Calculations on Cr3Si-type Mo3Sn with DFT (r2SCAN) (remark: without LO-TO splitting) yield a highest zone-center phonon of 243 cm-1.